{"compound": "monoclinic C3MnN3Rb", "space_group": "#14", "method": "r2SCAN shifted to the HSE06 gap", "refractive index extrapolated to infinite wavelength": 1.89, "high-frequency relative permittivity": 3.56, "real refractive index (589 nm)": 2.18, "Δn(λ → ∞)": 0.057, "Δn at 589 nm": 0.185, "threshold energy for direct absorption of 1 per micrometer [eV]": 2.24}
{"compound": "triclinic AsNaNpO6", "space_group": "#2", "method": "r2SCAN shifted to the HSE06 gap", "refractive index extrapolated to infinite wavelength": 1.72, "high-frequency relative permittivity": 2.97, "real refractive index (589 nm)": 1.75, "Δn(λ → ∞)": 0.070, "Δn at 589 nm": 0.066, "Abbe coefficient": 40}